We ran MACE-MPA-0 (machine-learned potential) on ZnWN2 (P63/mmc) (remark: doubtful: it relaxed to a cell whose proportions differ from the given one's by over 8%) and found that its V/N is 10.2 Å³/atom.
When Nb3WMo4 (P4/mmm) is calculated with r²SCAN, the V/N is 16.4 Å³/atom.
We ran r²SCAN+rVV10 on YGaPo2 (R-3m) and found that its V/N is 32.8 Å³/atom.
When AlGa3N4 (Amm2) is calculated with DFT-LDA, the V/N is 11.3 Å³/atom.
We ran r²SCAN on ScIr4Ga3 (P4/mmm) and found that its V/N is 14.4 Å³/atom.
We ran PET-OMat-S (machine-learned potential) on Rh5Ni2 (I4/mmm) (P = 6 GPa) and found that its V/N is 12.8 Å³/atom.
When Ag3CuCl4 (I-42m) (biaxially strained by +3.6% in the (100) plane) is calculated with GFN1-xTB (tight binding), the V/N is 25.8 Å³/atom.
We ran r²SCAN on Ta4Pt5Ge5 (I-4) and found that its V/N is 19.3 Å³/atom.
We ran CHGNet 0.3.0 (machine-learned potential) on WCrO6 (P4/nmm) (P = 10 GPa) and found that its V/N is 12.9 Å³/atom.
When FeCd2 (Cmcm) is calculated with r²SCAN, the V/N is 17.8 Å³/atom.
We ran r²SCAN on BaCa2Pb3S6 (C2/m) and found that its V/N is 26.7 Å³/atom.
We ran r²SCAN+rVV10 on ScCoNi2B2 (Cccm) and found that its V/N is 10.1 Å³/atom.